DFT results

Compound; Space group; System; Method; Remark; Result
RhCu2In; I-4m2; -; r2SCAN+SOC; -; "average DOS within approximately ±0.2 eV of the Fermi level 0.327 states/eV per atom; average electron speed at the Fermi level 7.786 10⁵ m/s"
W₃Ru; Pm-3m; -; SCAN; -; "average DOS within approximately ±0.2 eV of the Fermi level 0.851 states/eV per atom; average electron speed at the Fermi level 6.402 10⁵ m/s"
InScPt₂Ga₂; P-3m1; -; SCAN; -; average DOS within approximately ±0.2 eV of the Fermi level 0.390 states/eV per atom
W₃Si₄; I4/mmm; (100) face, d_slab = 6.3 Å; HSE; -; average DOS within approximately ±0.2 eV of the Fermi level 0.477 states/eV per atom
Ti₂Rh; I4/mmm; -3% [001] uniaxial strain; mBEEF; -; "average DOS within approximately ±0.2 eV of the Fermi level 0.442 states/eV per atom; average electron speed at the Fermi level 4.121 10⁵ m/s; strain energy 10.16 meV per atom; σ (uniaxial, tension positive) -6.300 GPa"
Ba₃MgAg₂; P4/mmm; (110) face, d_slab = 8.6 Å; GGA-PBEsol; doubtful; average DOS within approximately ±0.2 eV of the Fermi level 1.071 states/eV per atom
HfTa₂CrC₃; R3m; same cell size and shape as HfTa₂NbC₃; r²SCAN; -; "average DOS within approximately ±0.2 eV of the Fermi level 0.260 states/eV per atom; degree of spin polarisation around EF 29.44 %; maximum local spin moment 2.727 μ_B"
VIr₂Zn; P4/mmm; -; LDA (VWN); -; "average DOS within approximately ±0.2 eV of the Fermi level 0.743 states/eV per atom; average electron speed at the Fermi level 5.067 10⁵ m/s"
1T-NbS₂; -; +2.4% [1-100] uniaxial strain; GFN1-xTB (tight binding); -; "average DOS within approximately ±0.2 eV of the Fermi level 1.143 states/eV per atom; average electron speed at the Fermi level 2.007 10⁵ m/s; strain energy 2.516 meV per atom; σ (uniaxial, tension positive) 1.958 GPa"
LaAuZnAl₂; I-4m2; -; BLYP; -; average DOS within approximately ±0.2 eV of the Fermi level 0.443 states/eV per atom
Ti3WRu2; P4/mmm; -; vdW-DF3-opt2; -; average DOS within approximately ±0.2 eV of the Fermi level 0.598 states/eV per atom
InGa₂BSb₄; R3m; 4 GPa; DFT-LDA; -; average DOS within approximately ±0.2 eV of the Fermi level 0.072 states/eV per atom
CuZnTe₂; P3m1; -; HSE; -; "average DOS within approximately ±0.2 eV of the Fermi level 0.409 states/eV per atom; average electron speed at the Fermi level 5.553 10⁵ m/s"
Hf₅Os₄Co; P4/mmm; +3% (001) biaxial strain, out-of-plane dimension fixed; GGA-PBEsol; doubtful; average DOS within approximately ±0.2 eV of the Fermi level 0.354 states/eV per atom
ScTiPbN; P-3m1; -; r²SCAN; -; "average DOS within approximately ±0.2 eV of the Fermi level 0.446 states/eV per atom; isotropic shear modulus μ (Hill approximation) 72.25 GPa; VRH-averaged elastic modulus E 180.4 GPa; elastic stiffness constant C11 238.2 GPa; elastic stiffness constant C12 87.20 GPa; elastic stiffness constant C13 52.01 GPa"
ordered Ti₀.₂₅Zr₀.₇₅; Pmm2; -; DFT-LDA; -; average DOS within approximately ±0.2 eV of the Fermi level 1.176 states/eV per atom
Pd₂In₃; P-3m1; -; HSEsol; -; average DOS within approximately ±0.2 eV of the Fermi level 0.249 states/eV per atom
PdIn; Pm-3m; uniaxially strained by +1.6% along [110], zero transverse strain; DFT-LDA; -; "average DOS within approximately ±0.2 eV of the Fermi level 0.358 states/eV per atom; average electron speed at the Fermi level 9.780 10⁵ m/s; strain energy 2.441 meV per atom; σ (uniaxial, tension positive) 3.013 GPa"
Y₂Co₄Si₃P; P4mm; spin-restricted; HSE; -; average DOS within approximately ±0.2 eV of the Fermi level 0.237 states/eV per atom
Sc3CuAl2; P4/mmm; (101) surface, 9.2 Å film; vdW-DF3-opt2; -; average DOS within approximately ±0.2 eV of the Fermi level 0.784 states/eV per atom
AuGeAs₂; C2/m; (010)-plane biaxial strain: +0.75%; GGA-PBEsol; -; "average DOS within approximately ±0.2 eV of the Fermi level 0.345 states/eV per atom; average electron speed at the Fermi level 8.952 10⁵ m/s; strain energy 0.963 meV per atom; avg. in-plane stress (+ = tension) 0.965 GPa"
La₂Pt₄ZnAg₃; C222; (100)-plane biaxial strain: +2%; r2SCAN+SOC; -; "average DOS within approximately ±0.2 eV of the Fermi level 0.346 states/eV per atom; strain energy 8.268 meV per atom; avg. in-plane stress (+ = tension) 3.188 GPa"
CuSn₂; Fm-3m; -; r2SCAN+rVV10; doubtful; "average DOS within approximately ±0.2 eV of the Fermi level 0.463 states/eV per atom; average electron speed at the Fermi level 11.27 10⁵ m/s"
Mg₅PdIn₂; I4/mmm; (001)-plane biaxial strain: -0.5%; mBEEF; doubtful; average DOS within approximately ±0.2 eV of the Fermi level 0.315 states/eV per atom